Simulation summary

| Formula | Space group | System | Functional | Remark | (+2/0) transition level above the valence band [eV] | (+2/0) transition level below the conduction band [eV] |
|---|---|---|---|---|---|---|
| AgBi$_2$Se$_3$Cl | P2$_1$/m | Se vacancy ($\mathrm{V_{Se}}$), 2e site (0.69, 0.25, 0.59) | HSE06 | further charges may be stable | 0.69 | 0.41 |